Simulation summary

Compound & Space group & Method & Theoretical gap between filled and empty levels [eV] \\
\hline
As3 Ga4 In4 Sb5 & No. 25 & HSE06 & 0.152 \\